formula, space group, functional, result
N₄Ta₃W, "Imm2, no. 44", DFT (PBEsol), conventional cell volume (16 atoms) 168.0 Å³
AlGa₂InN₃P, "Pmm2, no. 25", r2SCAN meta-GGA, conventional cell volume 113.6 Å³; number of formula units Z 1
BrNdS, "P2₁/c, no. 14", r2SCAN+D4, conventional cell volume 340.0 Å³; number of formula units Z 4; volume per atom 28.33 Å³
CsSe₃YZn, "Cmcm, no. 63", BLYP, conventional cell volume 805.0 Å³; number of formula units Z 4
Y3InBi4, Pm-3m, r2SCAN meta-GGA, conventional cell volume (8 atoms) 254.9 Å³; volume per atom 31.86 Å³
YSc2GaN4, I-4m2, DFT (PBEsol), conventional cell volume (Z = 2) 187.9 Å³
Cs₂HgO₂, "I4/mmm, no. 139", r2SCAN+rVV10, conventional cell volume 274.1 Å³; number of atoms in the cell 10
Ca2CuO3, Immm, LAK, conventional cell volume (12 atoms) 152.8 Å³
AsMg₁₂N₄Sb₃, "P4/mmm, no. 123", r2SCAN+rVV10, conventional cell volume (Z = 1) 318.0 Å³; volume per atom 15.90 Å³
HgS₂Te₄Zn₅, "P3m1, no. 156", DFT (PBEsol), conventional cell volume (12 atoms) 310.8 Å³; volume per atom 25.90 Å³
HfMn₃O₂₄Se₈, "P1̄, no. 2", HSE06 hybrid DFT, conventional cell volume 557.3 Å³; number of formula units Z 1; volume per atom 15.48 Å³
PdCo3B2, Fmm2, DFT (PBEsol), conventional cell volume 220.6 Å³; number of formula units Z 4